Computed values

Within DFT-PBEsol, H4MnO2Br2 [C2/m, #12] (remark: not the ground state) is found to have a unit cell volume (Z = 2) of 260.9 Å³.
Within DFT-r2SCAN, AgCo3CrSe5 [Cm, #8] is found to have a unit cell volume (20 atoms) of 412.8 Å³.
Within DFT-r2SCAN, ordered Hf2In0.5Ga0.5 [C2/m, #12] is found to have a unit cell volume (12 atoms) of 248.5 Å³.
Within HSE06+D3, V2Se3SH2 [R3m, #160] is found to have a unit cell volume (hexagonal axes) of 692.6 Å³, a number of atoms in the cell of 48 and a volume per atom of 14.43 Å³.